Simulation summary

r²SCAN+U run on β-manganese pyrovanadate finished: K_0 = 100 GPa
r²SCAN+rVV10 run on copper pyrophosphate (No. 2) finished: K_0 = 74 GPa
r²SCAN run on Zr2V3Ni (No. 166) finished: K_0 = 134 GPa
r²SCAN run on Nb2CP MAX phase finished: K_0 = 233 GPa